Computed values

We ran r2SCAN with HSE06 band edges on $\mathrm{C_{O}}$ in RbZn$_2$HP$_2$O$_8$ (P$\bar{1}$) (site 2i at 0.43 0.7 0.55, in the growth that favours it most) and found that its formation energy at the VBM for charge state +1 is 2.04 eV, its formation energy at the VBM for charge state 0 is 5.26 eV, its formation energy at the VBM for charge state -1 is 9.03 eV and its formation energy at the VBM for charge state -2 is 13.79 eV.

We ran r2SCAN with HSE06 band edges on $\mathrm{V_{Al}}$ in Al$_2$BeSiN$_4$ (I$\bar{4}$2m) (in the growth that favours it most) and found that its formation energy at the VBM for charge state +3 is 3.23 eV, its formation energy at the VBM for charge state +2 is 4.88 eV, its formation energy at the VBM for charge state -2 is 12.13 eV and its formation energy at the VBM for charge state -3 is 15.84 eV.

We ran r2SCAN with HSE06 band edges on $\mathrm{Se_{i}}$ in TiCu$_2$Se$_3$ (C2/m) (in the growth that favours it most) (remark: further charges may be stable) and found that its formation energy at the VBM for charge state 0 is 2.39 eV.

When Si on B's site in MgB4 (Pnma) (site 4c at 0.05 0.25 0.65, in the growth that favours it most) is calculated with r2SCAN with HSE06 band edges (remark: further charges may be stable), the formation energy at the VBM for charge state +1 is 1.92 eV.

When $\mathrm{Fe_{Cu}}$ in GaCuSeS (I2$_1$2$_1$2$_1$) (in the growth that favours it most) is calculated with r2SCAN with HSE06 band edges, the formation energy at the VBM for charge state +1 is -0.40 eV, the formation energy at the VBM for charge state 0 is 0.63 eV and the formation energy at the VBM for charge state -1 is 3.08 eV.

When $\mathrm{V_{Pr}}$ in PrNaTe$_2$ (Fd$\bar{3}$m) (in the growth that favours it most) is calculated with r2SCAN+rVV10 with HSE06 band edges (remark: further charges may be stable), the formation energy at the VBM for charge state +3 is 1.43 eV, the formation energy at the VBM for charge state +2 is 1.48 eV, the formation energy at the VBM for charge state +1 is 1.59 eV, the formation energy at the VBM for charge state 0 is 2.72 eV, the formation energy at the VBM for charge state -1 is 3.21 eV and the formation energy at the VBM for charge state -2 is 3.86 eV.

We ran r2SCAN with HSE06 band edges on Er on Sr's site in SrGa2As2O7 (R32) (in the growth that favours it most) (remark: The perfect crystal gains by a distortion that a defect or a carrier set off in another calculation, so it is probably unstable at 0 K, and these numbers are for the undistorted form) and found that its formation energy at the VBM for charge state +1 is -0.29 eV, its formation energy at the VBM for charge state 0 is 2.78 eV and its formation energy at the VBM for charge state -1 is 7.36 eV.

When Be on B's site in Cu2InBSe4 (I-4) (in the growth that favours it most) is calculated with r2SCAN with HSE06 band edges, the formation energy at the VBM for charge state 0 is 0.44 eV and the formation energy at the VBM for charge state -1 is 0.54 eV.

We ran r2SCAN with HSE06 band edges on $\mathrm{Co_{Mg}}$ in Mg$_2$CaAs$_2$ (P$\bar{3}$m1) (in the growth that favours it most) and found that its formation energy at the VBM for charge state +2 is 1.22 eV, its formation energy at the VBM for charge state +1 is 0.79 eV, its formation energy at the VBM for charge state 0 is 0.64 eV, its formation energy at the VBM for charge state -1 is 1.80 eV and its formation energy at the VBM for charge state -2 is 4.19 eV.

When $\mathrm{V_{Zn}}$ in ZnMgTeSe (R3m) (in the growth that favours it most) is calculated with r2SCAN+rVV10 with HSE06 band edges (remark: further charges may be stable), the formation energy at the VBM for charge state -1 is 2.35 eV and the formation energy at the VBM for charge state -2 is 3.48 eV.

We ran r2SCAN+rVV10 with HSE06 band edges on $\mathrm{S_{Al}}$ in Al$_2$Ag$_2$Te$_3$S (C2) (in the growth that favours it most) (remark: further charges may be stable) and found that its formation energy at the VBM for charge state +1 is 2.99 eV, its formation energy at the VBM for charge state -1 is 3.18 eV, its formation energy at the VBM for charge state -2 is 4.67 eV and its formation energy at the VBM for charge state -3 is 6.42 eV.

We ran r2SCAN+rVV10 with HSE06 band edges on $\mathrm{V_{Cd}}$ in Cd$_2$HgMgS$_4$ (I$\bar{4}$2m) (in the growth that favours it most) and found that its formation energy at the VBM for charge state -2 is 4.53 eV.

We ran r2SCAN with HSE06 band edges on interstitial Li in Ca4(CN2)N2 (Pnma) (in the growth that favours it most) and found that its formation energy at the VBM for charge state +1 is -0.41 eV.

When $\mathrm{N_{O}}$ in Cd$_2$Na$_{14}$O$_9$ (P$\bar{3}$) (site 6g at 0.04 0.69 0.66, in the growth that favours it most) is calculated with r2SCAN with HSE06 band edges, the formation energy at the VBM for charge state +1 is 2.25 eV, the formation energy at the VBM for charge state 0 is 3.08 eV and the formation energy at the VBM for charge state -1 is 5.64 eV.

When $\mathrm{Bi_{i}}$ in Bi$_2$Mg$_2$Ba (P$\bar{3}$m1) (in the growth that favours it most) is calculated with r2SCAN+rVV10 with HSE06 band edges (remark: further charges may be stable), the formation energy at the VBM for charge state +3 is 1.04 eV, the formation energy at the VBM for charge state +2 is 1.18 eV, the formation energy at the VBM for charge state +1 is 1.53 eV, the formation energy at the VBM for charge state 0 is 2.27 eV, the formation energy at the VBM for charge state -1 is 3.24 eV and the formation energy at the VBM for charge state -2 is 4.42 eV.

When $\mathrm{N_{Te}}$ in ZnHoCsTe$_3$ (Cmcm) (site 8f at 0 0.38 0.56, in the growth that favours it most) is calculated with r2SCAN+rVV10 with HSE06 band edges (remark: further charges may be stable), the formation energy at the VBM for charge state +1 is 2.18 eV and the formation energy at the VBM for charge state -1 is 2.44 eV.

We ran r2SCAN with HSE06 band edges on $\mathrm{Zn_{Mg}}$ in ZnMg$_3$O$_4$ (Cm) (site 2a at 0.5 0 0.5, in the growth that favours it most) (remark: Its formation energy is below zero at every Fermi level, so either the crystal takes up this defect in bulk, or a competing phase that would limit it isn't listed) and found that its formation energy at the VBM for charge state 0 is -0.15 eV.

When Er substituting for In in In7AlP8 (F-43m, cubic) (Wyckoff position 24g (0.0, 0.25, 0.25), chemical potential limit giving the lowest defect formation energy) is calculated with r2SCAN+rVV10 with HSE06 band edges, the formation energy at the VBM for charge state 0 is 1.68 eV.

When Mg on Be's site in wurtzite BeO (P63mc) (in the growth that favours it most) is calculated with r2SCAN with HSE06 band edges (remark: further charges may be stable), the formation energy at the VBM for charge state 0 is 1.33 eV, the formation energy at the VBM for charge state -1 is 10.75 eV and the formation energy at the VBM for charge state -2 is 20.10 eV.

We ran r2SCAN+rVV10 with HSE06 band edges on $\mathrm{Li_{Mg}}$ in ZnMg$_3$Te$_4$ (P$\bar{4}$3m) (in the growth that favours it most) (remark: further charges may be stable) and found that its formation energy at the VBM for charge state +1 is 1.33 eV, its formation energy at the VBM for charge state 0 is 1.03 eV and its formation energy at the VBM for charge state -1 is 1.59 eV.

We ran r2SCAN with HSE06 band edges on $\mathrm{V_{Ta}}$ in M-TaYO$_4$ (C2/c) (in the growth that favours it most) (remark: further charges may be stable) and found that its formation energy at the VBM for charge state +3 is 2.79 eV, its formation energy at the VBM for charge state +2 is 3.17 eV, its formation energy at the VBM for charge state +1 is 4.38 eV, its formation energy at the VBM for charge state 0 is 5.49 eV, its formation energy at the VBM for charge state -1 is 7.54 eV and its formation energy at the VBM for charge state -2 is 10.16 eV.

We ran r2SCAN+rVV10 with HSE06 band edges on $\mathrm{Sm_{Hf}}$ in CdI2-type HfSe$_2$ (in the growth that favours it most) and found that its formation energy at the VBM for charge state 0 is 1.40 eV and its formation energy at the VBM for charge state -1 is 1.42 eV.

We ran r2SCAN with HSE06 band edges on $\mathrm{S_{As}}$ in RhSbAs (P2$_1$/c) (in the growth that favours it most) (remark: further charges may be stable) and found that its formation energy at the VBM for charge state +1 is 0.03 eV and its formation energy at the VBM for charge state 0 is 0.61 eV.

We ran r2SCAN with HSE06 band edges on $\mathrm{Ca_{Sc}}$ in double perovskite ScCa$_2$SbO$_6$ (in the growth that favours it most) and found that its formation energy at the VBM for charge state +1 is 1.57 eV, its formation energy at the VBM for charge state 0 is 1.60 eV and its formation energy at the VBM for charge state -1 is 2.67 eV.

We ran r2SCAN with HSE06 band edges on $\mathrm{H_{i}}$ in Zn$_3$CdSe$_4$ (P$\bar{4}$3m) (in the growth that favours it most) and found that its formation energy at the VBM for charge state +1 is 0.72 eV and its formation energy at the VBM for charge state -1 is 3.96 eV.

We ran r2SCAN with HSE06 band edges on $\mathrm{Li_{Ca}}$ in orthorhombic Ca$_2$Ge (site 4c at 0.15 0.25 0.58, in the growth that favours it most) and found that its formation energy at the VBM for charge state 0 is 0.45 eV and its formation energy at the VBM for charge state -1 is 0.46 eV.

When $\mathrm{Al_{Ge}}$ in PdGeSeS$_2$ (C2/m) (in the growth that favours it most) is calculated with r2SCAN+rVV10 with HSE06 band edges, the formation energy at the VBM for charge state +1 is 1.75 eV, the formation energy at the VBM for charge state 0 is 1.59 eV and the formation energy at the VBM for charge state -1 is 1.73 eV.

We ran r2SCAN with HSE06 band edges on $\mathrm{N_{O}}$ in Cd$_3$MgO$_4$ (P$\bar{4}$3m) (in the growth that favours it most) and found that its formation energy at the VBM for charge state +2 is 1.80 eV, its formation energy at the VBM for charge state +1 is 2.44 eV, its formation energy at the VBM for charge state 0 is 3.38 eV and its formation energy at the VBM for charge state -1 is 5.20 eV.

We ran r2SCAN+rVV10 with HSE06 band edges on $\mathrm{Al_{i}}$ in AlSb (in the growth that favours it most) and found that its formation energy at the VBM for charge state +3 is 2.24 eV, its formation energy at the VBM for charge state +1 is 1.29 eV, its formation energy at the VBM for charge state 0 is 2.89 eV and its formation energy at the VBM for charge state -1 is 4.77 eV.

When Ga on Sn's site in 2H-SnS2 (P-3m1) (in the growth that favours it most) is calculated with r2SCAN+rVV10 with HSE06 band edges, the formation energy at the VBM for charge state +1 is 1.08 eV, the formation energy at the VBM for charge state 0 is 1.42 eV and the formation energy at the VBM for charge state -1 is 2.21 eV.

When $\mathrm{Be_{i}}$ in Be$_3$ZnTe$_4$ (P$\bar{4}$3m) (in the growth that favours it most) is calculated with r2SCAN with HSE06 band edges (remark: further charges may be stable), the formation energy at the VBM for charge state +2 is 0.68 eV.

We ran r2SCAN with HSE06 band edges on $\mathrm{Al_{Ge}}$ in kesterite-type ZnCu$_2$GeS$_4$ (in the growth that favours it most) and found that its formation energy at the VBM for charge state 0 is 0.96 eV and its formation energy at the VBM for charge state -1 is 1.03 eV.